Ru2Be2Ga(001) surface (space group I4/mmm) | the study of adsorption in HSE06 (starting from r²SCAN's structures) | adsorption energy of H by HSE06: -0.771 eV